First-principles data

Within r2SCAN, orthorhombic PdGe is found to have a phonon entropy at 50 K of 7.2 J/(mol K), a phonon entropy at 100 K of 25.2 J/(mol K), a phonon entropy at 200 K of 53.4 J/(mol K), a phonon entropy at 298 K of 72.0 J/(mol K), a phonon entropy at 600 K of 106.0 J/(mol K) and a phonon entropy at 1000 K of 131.4 J/(mol K). Ba6Zn6ZrS14 (I4/mcm) was studied in r2SCAN+rVV10, where its phonon entropy at 50 K equals 122 J/(mol K), its phonon entropy at 100 K equals 343 J/(mol K), its phonon entropy at 200 K equals 691 J/(mol K), its phonon entropy at 298 K equals 934 J/(mol K), its phonon entropy at 600 K equals 1385 J/(mol K) and its phonon entropy at 1000 K equals 1725 J/(mol K). Within r2SCAN+rVV10, cubic Lu₂CdSe₄ (No. 227) is found to have a phonon entropy at 50 K of 44.8 J/(mol K), a phonon entropy at 100 K of 116.2 J/(mol K), a phonon entropy at 200 K of 219.8 J/(mol K), a phonon entropy at 298 K of 285.6 J/(mol K), a phonon entropy at 600 K of 405.3 J/(mol K) and a phonon entropy at 1000 K of 494.2 J/(mol K). orthorhombic Cs₂IrOCl₅ (No. 63) was studied in r2SCAN+rVV10, where its phonon entropy at 50 K equals 68.4 J/(mol K), its phonon entropy at 100 K equals 150.3 J/(mol K), its phonon entropy at 200 K equals 270.0 J/(mol K), its phonon entropy at 298 K equals 349.2 J/(mol K), its phonon entropy at 600 K equals 498.6 J/(mol K) and its phonon entropy at 1000 K equals 612.0 J/(mol K). Within r2SCAN, orthorhombic SrYAgSe₂S (No. 63) is found to have a phonon entropy at 50 K of 33.6 J/(mol K), a phonon entropy at 100 K of 93.0 J/(mol K), a phonon entropy at 200 K of 179.4 J/(mol K), a phonon entropy at 298 K of 235.8 J/(mol K), a phonon entropy at 600 K of 337.8 J/(mol K) and a phonon entropy at 1000 K of 414.0 J/(mol K). cubic Ba₂NiUO₆ (No. 225) was studied in r2SCAN+U, where its phonon entropy at 50 K equals 24 J/(mol K), its phonon entropy at 100 K equals 80 J/(mol K), its phonon entropy at 200 K equals 183 J/(mol K), its phonon entropy at 298 K equals 262 J/(mol K), its phonon entropy at 600 K equals 421 J/(mol K) and its phonon entropy at 1000 K equals 544 J/(mol K). Within r2SCAN+rVV10, NbS₃-I (No. 2) is found to have a phonon entropy at 50 K of 6.0 J/(mol K), a phonon entropy at 100 K of 23.6 J/(mol K), a phonon entropy at 200 K of 63.6 J/(mol K), a phonon entropy at 298 K of 95.2 J/(mol K), a phonon entropy at 600 K of 159.2 J/(mol K) and a phonon entropy at 1000 K of 208.8 J/(mol K). Within r2SCAN, Mg2InTaO6 (R3) is found to have a phonon entropy at 50 K of 8 J/(mol K), a phonon entropy at 100 K of 36 J/(mol K), a phonon entropy at 200 K of 108 J/(mol K), a phonon entropy at 298 K of 175 J/(mol K), a phonon entropy at 600 K of 324 J/(mol K) and a phonon entropy at 1000 K of 445 J/(mol K). Within r2SCAN+U, monoclinic Sr₂WMoO₆ (No. 14) is found to have a phonon entropy at 50 K of 16 J/(mol K), a phonon entropy at 100 K of 61 J/(mol K), a phonon entropy at 200 K of 153 J/(mol K), a phonon entropy at 298 K of 226 J/(mol K), a phonon entropy at 600 K of 380 J/(mol K) and a phonon entropy at 1000 K of 503 J/(mol K). CaMg30VO32 (P4/mmm) was studied in r2SCAN+U, where its phonon entropy at 50 K equals 6 J/(mol K), its phonon entropy at 100 K equals 90 J/(mol K), its phonon entropy at 200 K equals 474 J/(mol K), its phonon entropy at 298 K equals 890 J/(mol K), its phonon entropy at 600 K equals 1837 J/(mol K) and its phonon entropy at 1000 K equals 2611 J/(mol K). monoclinic Sr(NH₂)₂ (No. 14) was studied in r2SCAN, where its phonon entropy at 50 K equals 13.3 J/(mol K), its phonon entropy at 100 K equals 38.5 J/(mol K), its phonon entropy at 200 K equals 86.1 J/(mol K), its phonon entropy at 298 K equals 123.2 J/(mol K), its phonon entropy at 600 K equals 203.7 J/(mol K) and its phonon entropy at 1000 K equals 270.9 J/(mol K). Within r2SCAN, rhombohedral LaMoN₃ (No. 161) is found to have a phonon entropy at 50 K of 9.0 J/(mol K), a phonon entropy at 100 K of 30.5 J/(mol K), a phonon entropy at 200 K of 72.5 J/(mol K), a phonon entropy at 298 K of 107.0 J/(mol K), a phonon entropy at 600 K of 182.0 J/(mol K) and a phonon entropy at 1000 K of 242.5 J/(mol K).